First-principles data

monoclinic Cu2Pd3O8 (C2/m, no. 12), gap: HSE06
functional: r2SCAN+U with the gap of HSE06, with independent particles
absorber thickness for OD = 3 at λ = 193 nm: 55 nm
film n at 193 nm: 1.58
extinction coefficient k of the film at 193 nm: 1.98